Calculated properties

Compound & Space group & Theory & Calculated band gap [eV] \\
\hline
Cl6 Cs1 Ge1 Y1 & P312, No. 149 & r²SCAN+rVV10 & 4.31 \\
Eu2 H6 Rh1 & Fm-3m, No. 225 & r2SCAN & 0.00 \\
La2 Pd1 Rh1 & Amm2, No. 38 & r2SCAN & 0.00 \\
Nb1 Si4 Ti1 & P-1, No. 2 & vdW-DF & 0.00 \\